Simulation summary

Formula, Space group, Functional, Result
orthorhombic Ba3Mg4Zn4, Immm, r2SCAN meta-GGA, elastic constant C44 7.4 GPa; elastic constant C55 7.1 GPa; elastic constant C66 28.0 GPa
cubic Hf4Rh7Ge6, Im-3m, r2SCAN meta-GGA, Ge 4p electron count per atom (filled states) 2.9; barycentre of the filled part of the Ge 4p band referenced to the Fermi energy -4.26 eV